Calculated properties

Within AM05, SiO2 in Cmcm is found to have a unit cell volume of 655.0 Å³, a number of atoms in the cell of 36 and a volume per atom of 18.19 Å³.